Computed values

1. rhombohedral ZrTaB4 in R-3m, #166: Ziman's formula (on r2SCAN's electron-phonon coupling, with PBEsol's spin-orbit correction) relative increase in electron-phonon resistivity with temperature at 300 K in r²SCAN (spin-orbit correction included, if any) 0.485 % per K
2. tetragonal TaMo7 in P4/mmm, #123: Ziman's formula (on r2SCAN's electron-phonon coupling, with PBEsol's spin-orbit correction) relative increase in electron-phonon resistivity with temperature at 300 K in r²SCAN (spin-orbit correction included, if any) 0.384 % per K
3. Sc4SbTe3 in I4/mmm: Ziman's formula (on r2SCAN's electron-phonon coupling, with PBEsol's spin-orbit correction) relative increase in electron-phonon resistivity with temperature at 300 K in r²SCAN (spin-orbit correction included, if any) 0.353 % per K